DFT results

monoclinic magnesium metavanadate (MgV2O6) (C2/c, No. 15) by DFT-HSE06 -> high-frequency relative permittivity 3.47, refractive index 1.86, linear birefringence 0.219, reflectivity below the band gap 0.091, electronic polarisability 13.1 Å³ per formula unit